Computed values

monoclinic Cu₂HgSnTe₂Se₂ (space group No. 5), p-type conduction by r2SCAN+SOC (remark: The undoped crystal's own electrons and holes change the coefficient by 10 μV/K or more up to 10¹⁹ per cm³ at 300 K, up to 10²⁰ at 600 K and up to 10²⁰ at 900 K, and the second set's often at heavier doping and lower temperature too. Those values, of which some even have their sign reversed, hang on the overlap, and on giving electrons and holes the same relaxation time. r2SCAN can close a real gap. HSE06 gives these bands a gap of 0.27 eV) => Seebeck coefficient at 300 K (doping 1e+18 per cm³) -62 μV/K, Seebeck coefficient at 300 K (doping 1e+19 per cm³) -11 μV/K, Seebeck coefficient at 300 K (doping 1e+20 per cm³) 105 μV/K, Seebeck coefficient at 300 K (doping 1e+21 per cm³) 49 μV/K
SnO (space group Pca21), holes by HSE06+SOC => Seebeck coefficient at 300 K (doping 1e+18 per cm³) 527 μV/K, Seebeck coefficient at 300 K (doping 1e+19 per cm³) 332 μV/K, Seebeck coefficient at 300 K (doping 1e+20 per cm³) 154 μV/K, Seebeck coefficient at 300 K (doping 1e+21 per cm³) 39 μV/K
γ-zinc phosphate (space group No. 14), conduction electrons by r2SCAN+SOC => Seebeck coefficient at 300 K (doping 1e+18 per cm³) -389 μV/K, Seebeck coefficient at 300 K (doping 1e+19 per cm³) -200 μV/K, Seebeck coefficient at 300 K (doping 1e+20 per cm³) -61 μV/K
monoclinic KNa₃WO₅ (space group No. 12), p-type conduction by r2SCAN+SOC (remark: The holes are so heavy that they may hop rather than move in bands, which the calculation assumes) => Seebeck coefficient at 300 K (doping 1e+18 per cm³) 767 μV/K, Seebeck coefficient at 300 K (doping 1e+19 per cm³) 568 μV/K, Seebeck coefficient at 300 K (doping 1e+20 per cm³) 370 μV/K, Seebeck coefficient at 300 K (doping 1e+21 per cm³) 169 μV/K
monoclinic ScGaAl₂O₆ (space group No. 15), p-type conduction by r2SCAN+SOC => Seebeck coefficient at 300 K (doping 1e+18 per cm³) 676 μV/K, Seebeck coefficient at 300 K (doping 1e+19 per cm³) 478 μV/K, Seebeck coefficient at 300 K (doping 1e+20 per cm³) 285 μV/K, Seebeck coefficient at 300 K (doping 1e+21 per cm³) 124 μV/K
rhombohedral Na₂Mg(CO₃)₂ (space group No. 148), p-type conduction by r2SCAN+SOC (remark: The holes are so heavy that they may hop rather than move in bands, which the calculation assumes) => Seebeck coefficient at 300 K (doping 1e+18 per cm³) 822 μV/K, Seebeck coefficient at 300 K (doping 1e+19 per cm³) 623 μV/K, Seebeck coefficient at 300 K (doping 1e+20 per cm³) 425 μV/K, Seebeck coefficient at 300 K (doping 1e+21 per cm³) 225 μV/K
monoclinic PbTi(PO₄)₂ (space group No. 15), conduction electrons by HSE06+SOC => Seebeck coefficient at 300 K (doping 1e+18 per cm³) -718 μV/K, Seebeck coefficient at 300 K (doping 1e+19 per cm³) -520 μV/K, Seebeck coefficient at 300 K (doping 1e+20 per cm³) -322 μV/K, Seebeck coefficient at 300 K (doping 1e+21 per cm³) -132 μV/K
monoclinic K₂Ba₃Cu₂Sb₂S₁₀ (space group No. 12), conduction electrons by r2SCAN+SOC => Seebeck coefficient at 300 K (doping 1e+18 per cm³) -579 μV/K, Seebeck coefficient at 300 K (doping 1e+19 per cm³) -382 μV/K, Seebeck coefficient at 300 K (doping 1e+20 per cm³) -194 μV/K, Seebeck coefficient at 300 K (doping 1e+21 per cm³) -58 μV/K